{"formula": "B2FeMn2", "sg": "#127", "xc": "DFT (r2SCAN)", "max. atomic moment [Bohr magnetons]": 2.37, "saturation magnetisation μ_0M_s [T]": 1.71, "magnitude of the spin polarization at the Fermi level [%]": 43, "energy advantage of parallel spin alignment over the best alternative arrangement [meV per magnetic atom]": 50}
{"formula": "V in contact with AlGaAs2(110)", "xc": "r²SCAN with HSE06 band edges", "remark": "this method failed a lab check: a barrier's change between two contacts on one III–V crystal; this method failed a lab check: a barrier's change between two nitrides or other such compounds on Si or Ge", "φ_Bn [eV]": 0.66, "φ_Bp [eV]": 1.08}
{"formula": "tritin tetroxide", "sg": "#14", "xc": "r²SCAN+rVV10", "average volume per atom [Å3/atom]": 16}
{"formula": "Cu4MgTa", "sg": "#216", "xc": "r²SCAN+SOC", "formation energy per atom [eV per atom]": 0.1}
{"formula": "CaMgCu", "sg": "P21/c", "xc": "DFT (r2SCAN)", "lattice parameter a [angstrom]": 6.526, "b [angstrom]": 5.710, "unit-cell edge length c [angstrom]": 7.922}
{"formula": "AsFO4Ti", "sg": "#15", "case": "temp. 600 K", "xc": "DFT (r2SCAN)", "κ_L,a [W m-1 K-1]": 3.9, "κ_L along b [W m-1 K-1]": 1.8, "lattice thermal conductivity along the c axis [W m-1 K-1]": 3.6}
{"formula": "film of trigonal Mg3Nb6O11(11-20) on cubic ZnTe(110)", "xc": "r²SCAN+rVV10", "separation work [J/m2]": 1.20, "shortest distance across the interface [angstrom]": 1.96, "dipole potential step across the interface [eV]": -0.59}
{"formula": "epsilon1-Cu3Ge", "sg": "Pmmn", "xc": "DFT (r2SCAN)", "ε_2 at 633 nm": 15}